Simulation summary

According to DFT-r2SCAN, Cu5SnAs [P4/mmm] has a (ρλ)_max (worst transport axis) of 13.4 ×10⁻¹⁶ Ω m².
At the DFT-r2SCAN level, ZrMg4N4 [P-1] shows a gravimetric heat capacity at constant volume (298 K) of 0.691 J g⁻¹ K⁻¹.
According to DFT-HSE06, negative charge carriers (e⁻) in CuDyOSe [P4/nmm] has a maximum power factor per unit relaxation time (PF/τ) at 300 K of 2.1 ×10¹⁰ W/(m K² s), a maximum power factor per unit relaxation time (PF/τ) at 600 K of 9.4 ×10¹⁰ W/(m K² s) and a maximum power factor per unit relaxation time (PF/τ) at 900 K of 31 ×10¹⁰ W/(m K² s).
At the DFT-r2SCAN level, MoGaScO6 [P42nm] shows an average Bader volume of Sc of 8.3 Å³, an average Bader volume of Ga of 7.0 Å³, an average Bader volume of Mo of 8.4 Å³ and an average Bader volume of O of 12.6 Å³.